vdW-DF2 gives rhombohedral Bi2 Sb6 Sn3 (space group R3m) a unit cell volume (hexagonal axes) of 1210 Å³, a number of atoms in the cell of 33 and a volume per atom of 36.66 Å³.
HSE06 predicts that rhombohedral Ba2 S1 Te1 (space group R3m) has a cell volume (hexagonal axes) of 454.4 Å³, a number of formula units Z of 3 and a volume per atom of 37.87 Å³.
LDA predicts that cubic Ga3 Li1 (space group Pm-3m) has a conventional cell volume of 60.96 Å³ and a number of formula units Z of 1.
PET-OMAD-S (machine-learned potential) predicts that orthorhombic Mo3 Nb1 (space group Immm) has a unit cell volume of 126.5 Å³ and a number of formula units Z of 2.
mBEEF predicts that monoclinic Au1 Nb4 (space group C2/m) has a cell volume V (Z = 2) of 172.9 Å³ and a volume per atom of 17.29 Å³.
r2SCAN+rVV10 gives triclinic C13H11FO4 (space group P-1) a unit cell volume (58 atoms) of 541.7 Å³.
HSE06 predicts that In2Ga2P3Sb (space group Cmm2) has a unit-cell volume of 399.5 Å³ and a number of formula units Z of 2.
r2SCAN+rVV10 predicts that rhombohedral Ba3 S4 Sn1 (space group R3m) has a volume of the unit cell (hexagonal axes, 24 atoms) of 752.6 Å³ and a volume per atom of 31.36 Å³.